Formula	Symmetry	System	Functional	Remark	Result
CuNbS3	Cmcm	-	DFT (r2SCAN)	-	spectral reflectance R(λ) at 450 nm 45 %; spectral reflectance R(λ) at 550 nm 44 %; spectral reflectance R(λ) at 633 nm 43 %; spectral reflectance R(λ) at 650 nm 42 %
C18H20Ag2N4O6S2	P-1	-	r2SCAN+rVV10	-	n-type DOS effective mass 13 m₀; conduction band effective density of states Nc at 300 K 1.1e+21 cm^-3; spacing of the two lowest CBs 0.01 eV; m*_DOS,h 21 m₀; Nv at 300 K 2.5e+21 cm^-3; energy offset between the first and second valence bands 0.29 eV
Zr3Se4Te2	P-3m1	in the unit cell of Sn3Se4Te2	rVV10	-	softest optical mode frequency at q = 0 (negative if unstable) 21.91 cm^-1
C13H15NO3	P-1	-	r2SCAN+rVV10	-	elastic stiffness C11 22.8 GPa; elastic stiffness C12 10.7 GPa; elastic stiffness C13 13.8 GPa; elastic stiffness C22 22.6 GPa; elastic stiffness C23 9.8 GPa; elastic stiffness C33 18.1 GPa
CoBr2·2H2O	C2/m	-	r2SCAN+U+rVV10	-	Br 4p orbital occupancy per atom 5.6; normalized first moment of the occupied Br 4p projected density of states about the VBM -1.70 eV
MgO(110) covered by Ta(110)	-	-	r2SCAN+rVV10	this method failed a lab check: a work of adhesion's change between two substrates	reversible work per unit area to separate the interface into two free surfaces 2.28 J/m^2; work of adhesion (limited to the metal's work of cohesion) 2.28 J/m^2; angle of contact 102 degrees
NaCrP2Se6	C2	-	r2SCAN+rVV10	-	average Na Bader charge 0.84 e; average Cr Bader charge 1.23 e; average P Bader charge 0.38 e; average Se Bader charge -0.47 e
Mg2Ag30O	P4/mmm	no spin	DFT (r2SCAN)	-	mean atomic volume 17.1 A^3/atom
Ag3ThI2Br6	C2/m	-	r2SCAN+rVV10	-	N(EF) including spin-orbit coupling 0.58 per eV per atom
Mg4RhAu	C2/m	-	DFT (r2SCAN)	-	imaginary part of the interband dielectric function at 3 eV 12; imaginary part of the interband dielectric function at 5 eV 3.3
Mn2TaAl	Fm-3m	-	DFT (r2SCAN)	-	Mn local moment 2.95 μB; Ta local moment -0.81 μB; Al local moment -0.08 μB
Rb3LaPu2Te6	C2/m	-	r2SCAN+rVV10	-	energy above hull (E_hull) 0.0 meV per atom; cohesive energy 3.98 eV atom⁻¹; ρ_calc 5.82 g/cm³
InSbSe	Cm	-	r2SCAN+rVV10	-	m*_DOS,h 1.4 m₀; Nv at 300 K 4.3e+19 cm^-3; energy offset between the first and second valence bands 0.22 eV
BaAc2BeS5	I4/mcm	-	DFT (r2SCAN)	-	formation energy -2.25 eV atom⁻¹
ordered Ag2Hg0.125Cd0.875SiS4	Cm	-	HSEsol	-	calculated Eg 2.09 eV
C9H11NO3	P1	-	G0W0+BSE	-	ground-state direct-exciton binding energy 1.722 eV; EX (lowest bright state) 4.567 eV; n at 589 nm including e–h interaction 1.715